Simulation summary

stannite Cu2CdSnSe4 [I-42m] by HSE06 + spin-orbit coupling -> hole effective mass along the heaviest direction 0.72 m_0, m*_DOS,h 0.84 m_0, valence-band effective DOS at 300 K 1.9e+19 cm^-3